First-principles data

Zr2Nb2MoC5 (space group R-3m) by GGA-PBE -> unit cell volume (hexagonal axes) 351.9 Å³, number of atoms in the cell 30